Calculated properties

compound  space group  system  theory  remark  result  expt.
hexagonal NaBaBi intermetallic  P-62m, #189  T = 300 K  r2SCAN+rVV10  -  frequency below which heat is carried in 100 nm grains (50%) 43 cm-1; frequency below which heat is carried in 100 nm grains (90%) 65 cm-1  -
orthorhombic BaAg2GeS4  I222, #23  -  r²SCAN  -  shear modulus 18.1 GPa; Young's modulus 47.6 GPa; Poisson ratio 0.31; density 4.81 g/cm³; hydrostatic bulk modulus 38.9 GPa; universal anisotropy index 0.64  BaAg2GeS4 (tetragonal, I-42m): density = 4.898 g/cm³ (calculated from X-ray cell)
cubic LaMgAuZn intermetallic  F-43m, #216  -  r²SCAN  -  plasma frequency 4.08 eV; rms Fermi velocity 5.43 ×10⁵ m/s; resistivity times mean free path 17.0 ×10⁻¹⁶ Ω m²  -
rhombohedral LaAl3(BO3)4  R32, #155  Al/B site exchange, charge: 0  r²SCAN  ends as another defect, in which an exchanged atom lies far from the site that it was given  energy to exchange two nearby atoms 3.00 eV  -
ScNiGa  P-62m  -  GGA-PBEsol  -  volume 15 Å³/atom  -
monoclinic lithium iron rhodium oxide (Li3Fe2RhO6)  C2/m, #12  -  HSE  -  theoretical band gap 3.0 eV  -
monoclinic CrP2O8  C2/c, #15  -  r²SCAN  -  vibrational free energy (50 K) 96 meV/atom; vibrational free energy (100 K) 95 meV/atom; vibrational free energy (200 K) 89 meV/atom; vibrational free energy (298 K) 77 meV/atom; vibrational free energy (600 K) 10 meV/atom; vibrational free energy (1000 K) -130 meV/atom  -
Sr4OF6  P42/nmc  at 600 K  r²SCAN  -  lattice thermal conductivity within one 100 nm grain (a) 2.2 W/(m K); lattice thermal conductivity within one 100 nm grain (b) 2.2 W/(m K); lattice thermal conductivity within one 100 nm grain (c) 2.0 W/(m K)  -